Simulation summary

crystal & space group & functional & result \\
\hline
orthorhombic HfSnGe$_2$O$_8$ & Cmmm, orthorhombic & PET-OMAD-S (machine-learned potential) & lowest q = 0 optical phonon frequency ν$_{opt}$ (minus sign if imaginary) 86.46 cm-1; mean linear thermal expansivity at room temperature 4.396 10⁻⁶/K; thermodynamic Grüneisen parameter γ$_{th}$ at room temperature 0.982; heat capacity at room temperature under constant pressure 223.8 J/(mol K); entropy at 298.15 K 208.8 J/(mol K) \\
orthorhombic AgBiOF$_2$ & Cmcm, orthorhombic & DFT (r2SCAN) & C$_V$ at 50 K 38.0 J/(mol K); C$_V$ at 100 K 70.5 J/(mol K); C$_V$ at 200 K 101.5 J/(mol K); C$_V$ at 298 K 112.5 J/(mol K); C$_V$ at 600 K 121.5 J/(mol K); C$_V$ at 1000 K 123.5 J/(mol K) \\